Formula	Space group	Method	Result
TiSnO3	R-3c, No. 167	r2SCAN+rVV10	cell volume V (hexagonal axes) 355.5 Å³; number of formula units Z 6; volume per atom 11.85 Å³
Al3Ga2P3Se3	Pmm2, No. 25	DFT-r2SCAN	cell volume V (11 atoms) 247.3 Å³; volume per atom 22.48 Å³
RuNiGe2	P21	SevenNet-l3i5 (machine-learned potential)	cell volume V 111.7 Å³; number of atoms in the cell 8
Ta3Mn	P4/mmm, No. 123	DFT-r2SCAN	cell volume V 64.60 Å³; number of formula units Z 1